Computed values

Task: estimate the DFT (r2SCAN) result for La₂MgAg₃In₄ (P-4m2).
Answer: partial DOS of La 5d states at E_F per eV and La atom 1.10, partial DOS of La 4f states at E_F per eV and La atom 0.11, partial DOS of Ag 4d states at E_F per eV and Ag atom 0.078, partial DOS of In 5s states at E_F per eV and In atom 0.034 and partial DOS of In 5p states at E_F per eV and In atom 0.64